Simulation summary

YCr(BO3)2 (R-3, rhombohedral) by r2SCAN+U => effective density of states for holes at T = 300 K 2.3e+20 cm^-3, VB1–VB2 splitting in the spin channel of the VBM 0.22 eV, absolute energy difference between the majority- and minority-spin VBMs 1.01 eV
AlCrNbO6 (P42nm, tetragonal) by r2SCAN+U => effective density of states for holes at T = 300 K 6.3e+19 cm^-3, VB1–VB2 splitting in the spin channel of the VBM 0.00 eV, absolute energy difference between the majority- and minority-spin VBMs 0.18 eV
TiVO4 (P21/c, monoclinic) by r2SCAN+U => effective density of states for holes at T = 300 K 6.1e+20 cm^-3, VB1–VB2 splitting in the spin channel of the VBM 0.00 eV, absolute energy difference between the majority- and minority-spin VBMs 1.23 eV
BaNbF6 (R-3m, rhombohedral) by r²SCAN => effective density of states for holes at T = 300 K 1.6e+21 cm^-3
KEu(NH2)4 (C2/c, monoclinic) by r²SCAN => effective density of states for holes at T = 300 K 3.2e+20 cm^-3, VB1–VB2 splitting in the spin channel of the VBM 0.00 eV, absolute energy difference between the majority- and minority-spin VBMs 0.49 eV
AcFe2Cl8 (P-1, triclinic) by r2SCAN+U+rVV10 => effective density of states for holes at T = 300 K 5.1e+20 cm^-3, VB1–VB2 splitting in the spin channel of the VBM 0.22 eV, absolute energy difference between the majority- and minority-spin VBMs 0.54 eV
PaVO4 (Cmmm, orthorhombic) by r²SCAN => effective density of states for holes at T = 300 K 7.8e+19 cm^-3, VB1–VB2 splitting in the spin channel of the VBM 0.87 eV, absolute energy difference between the majority- and minority-spin VBMs 1.77 eV
Sr2AgCl6 (P21/c, monoclinic) by r2SCAN+rVV10 => effective density of states for holes at T = 300 K 4.7e+20 cm^-3, VB1–VB2 splitting in the spin channel of the VBM 0.00 eV, absolute energy difference between the majority- and minority-spin VBMs 0.17 eV